compound & space group & method & theoretical band gap [eV] \\
\hline
Al$_2$As$_4$HgSi & I$\bar{4}$ & HSE06 with spin-orbit coupling & 1.3 \\